Simulation summary

formula & space group & method & Ce(III) luminescence Stokes shift (est.) [eV] & estimated bandwidth of each component of the Ce³⁺ emission doublet at room temperature [meV] \\
\hline
Rb$_{2}$GdLuO$_{4}$ & P2/m, #10 & an estimate of Ce³⁺'s light (r2SCAN+U ΔSCF and a learned potential's force constants) & 0.29 & 233 \\
Li$_{2}$CaMgAl$_{2}$N$_{4}$ & P-1, #2 & an estimate of Ce³⁺'s light (r2SCAN+U ΔSCF and a learned potential's force constants) & 0.24 & 217 \\